Calculated properties

Compound, Symmetry, System, Theory, Result, experiment
AgZnSe2O8, "C2/m, monoclinic", -, hybrid DFT (HSE06), calculated least direct gap 1.96 eV; calculated band gap with spin-orbit coupling 1.82 eV, -
VKF6, "R-3, rhombohedral", -, hybrid DFT (HSE06), calculated least direct gap 5.07 eV; calculated band gap with spin-orbit coupling 5.00 eV, -
CdCs3H5, "I4/mcm, tetragonal", -, hybrid DFT (HSE06), calculated least direct gap 3.63 eV; calculated band gap with spin-orbit coupling 3.63 eV, -
Ba3(BO3)(PO4), P63mc, -, hybrid DFT (HSE06), calculated least direct gap 5.00 eV, -
HgYKSe3, "Cmcm, orthorhombic", -, r2SCAN+rVV10, calculated least direct gap 1.70 eV; calculated band gap with spin-orbit coupling 1.60 eV, -
SrZnVF6, P312, -, hybrid DFT (HSE06), calculated least direct gap 2.92 eV, -
PuTlRbCl6, "P-31c, trigonal", -, r2SCAN+rVV10, calculated least direct gap 1.12 eV; calculated band gap with spin-orbit coupling 1.02 eV, -
calcite-type SrCO3, -, -, hybrid DFT (HSE06), calculated least direct gap 6.69 eV; calculated band gap with spin-orbit coupling 6.56 eV, -
SiB2O5, "P21, monoclinic", -, hybrid DFT (HSE06), calculated least direct gap 8.22 eV; density 2.81 g/cm³, -
Li4GeS4, "Pnma, orthorhombic", on the r2SCAN structure, LC-ωPBE, calculated least direct gap 8.63 eV, band gap = 4.13 eV (orthorhombic)
TaThN3, "Pnma, orthorhombic", -, hybrid DFT (HSE06), calculated least direct gap 1.52 eV, -
Zn3TeO6, C2/c, -, hybrid DFT (HSE06), calculated least direct gap 3.52 eV, -